Simulation summary

LaSr2LiTe4 [No. 10] by r2SCAN+rVV10 → theoretical least direct gap 1.31 eV, theoretical band gap with spin-orbit coupling 1.08 eV
Al3Ni2PdHf3 [No. 189], (10-10) surface plane, 12.0 Å film by HSE06 → theoretical band gap 0.0 eV
CdInAsS [R3m] by r2SCAN+SOC (remark: The undoped crystal's own electrons and holes change the coefficient by 10 μV/K or more up to 10¹⁸ per cm³ at 600 K and up to 10¹⁹ at 900 K, and the second set's often at heavier doping and lower temperature too. Those values, of which some even have their sign reversed, hang on the gap, and on giving electrons and holes the same relaxation time. r2SCAN usually makes a gap too narrow. HSE06 gives these bands a gap of 0.80 eV) → undoped Seebeck coefficient (300 K) -447 μV/K, undoped Seebeck coefficient (600 K) -276 μV/K, undoped Seebeck coefficient (900 K) -194 μV/K
Sn2CdTe3 [No. 139] by r2SCAN → density of states within about 0.2 eV of the Fermi level 0.158 states/eV per atom
melt-quenched amorphous As22Sb34Se44 (at.%) by r2SCAN with HSE06's shift (remark: a learned potential made the glass) → refractive index at 1550 nm 3.616
CoAs2O6 [No. 162] by r2SCAN+U → shear modulus 86 GPa, Young's modulus 221 GPa
CuNi2Hf [No. 123] by PBEsol → resistivity times mean free path, ρλ (mean over directions) 14.49 10⁻¹⁶ Ω m², resistivity times mean free path, ρλ (in the basal plane) 11.32 10⁻¹⁶ Ω m², resistivity times mean free path, ρλ (along c) 32.89 10⁻¹⁶ Ω m², Poisson's ratio (Hill average) 0.308, longitudinal speed of sound in a polycrystal 4.989 km/s, transverse speed of sound in a polycrystal 2.628 km/s
single-layer MoS2/Ca2N by r2SCAN+rVV10 → unrelaxed work of separation 1.50 J/m², spacing 2.56 Å, work function of the contact 3.58 eV, change of vacuum level on adding the sheet 1.04 eV
WV2Si6 [No. 21] by r2SCAN → shear modulus 169 GPa, Young's modulus 396 GPa, Poisson ratio 0.17, density 6.54 g/cm³, hydrostatic bulk modulus 200 GPa, universal anisotropy index 0.03
LaTl3Br6 [No. 14] by r2SCAN+rVV10 → energy above hull 60 meV/atom, cohesive energy 3.47 eV/atom, density 5.67 g/cm³, formation energy with spin-orbit coupling -1.401 eV/atom
Cr2BiYO8 [No. 22] by r2SCAN+U → electron mass (along a) 4.1 m_e, electron mass (along b) 9.7 m_e, electron mass (along c) 13 m_e
HgAg2SiSe2S2 [No. 5] by HSE06 → theoretical least direct gap 1.43 eV
Al3Ag2Sr [No. 191] by PET-OMAD-S (machine-learned potential) → volume 20 Å³/atom
SnSc6Se3S2 [No. 12] by r2SCAN → reflectance (450 nm) 31 %, reflectance (550 nm) 39 %, reflectance (633 nm) 43 %, reflectance (650 nm) 43 %
Al4Pd2Y3 [No. 12] by r2SCAN (remark: metallic, and in good metals electrons carry most of the heat) → bulk over shear modulus 1.86, longitudinal sound speed 5.33 km/s, transverse sound speed 2.98 km/s, mean sound speed 3.32 km/s, Debye temperature 359 K, minimum lattice thermal conductivity 0.83 W/(m K)
NaC6 [No. 71], spin-orbit: if heavy by r2SCAN → logarithmic mean energy of the phonons that couple in r2SCAN, with any correction for spin-orbit coupling 63.9 meV, London penetration depth without defects in r2SCAN, with any correction for spin-orbit coupling 50 nm, coherence length without defects in r2SCAN, with any correction for spin-orbit coupling 19 nm, spread of the superconducting gap over the Fermi surface in r2SCAN, with any correction for spin-orbit coupling 67 %, product of λ and the phonons' mean square energy in r2SCAN, with any correction for spin-orbit coupling 8485 meV²